Ti3Mn4Ga (space group P4/mmm) by r2SCAN -> volume per atom 14.5 Å³/atom
Hf2TiNbO (space group P4/mmm) by r2SCAN -> E_form -1.11 eV atom⁻¹